Computed values

SrPtN (space group P4/mmm)
functional: DFT (r2SCAN)
energy above hull: 21 meV/atom
cohesive energy: 4.89 eV/atom
states at Fermi level: 0.31 per eV per atom
unenhanced Sommerfeld coefficient: 2.19 mJ/(mol K²)
density: 8.64 g/cm³
formation energy with spin-orbit coupling: -0.789 eV/atom